Computed values

[r2SCAN with HSE06 band edges] scheelite-type CaZnF4, F_i defect (remark: further charges may be stable): no-phonon line energy for electron trapping by the defect in charge state 0 = 4.87 eV, Franck–Condon shift for electron capture at charge 0 = 3.09 eV, ⟨ħω⟩ (e⁻ capture, initial q = 0) = 51 meV, classical activation energy for non-radiative electron capture by a centre of charge 0 = 0.26 eV, peak emission energy E_em for electron capture at charge 0 (if radiative) = 1.78 eV, free-to-bound emission linewidth at 300 K (electron capture in charge state 0) = 1.08 eV
[r2SCAN with HSE06 band edges] MgNb2O6 in Pbcn, F on O's site, site 8d at 0.08 0.12 0.59: E_ZPL (hole capture, initial charge 0) = 3.96 eV, relaxation energy for hole capture in charge state 0 = 0.94 eV, mean energy of the phonons coupled to hole capture by a centre of charge 0 = 75 meV, lower limit on the Huang–Rhys factor for hole capture by a center of charge 0 = 12.5, vertical emission energy for radiative hole capture by the 0 state = 3.02 eV
[r2SCAN+rVV10] Pt(100) on BaZrO3(100): closest atomic contact across the interface = 2.10 Å, interface dipole = 1.73 eV
[r2SCAN+U] AgNi(CO3)2 in C2/c: elastic stiffness C11 = 138 GPa, elastic stiffness C12 = 93.1 GPa, elastic stiffness C13 = 101 GPa, elastic stiffness C22 = 172 GPa, elastic stiffness C23 = 67.0 GPa, elastic stiffness C33 = 198 GPa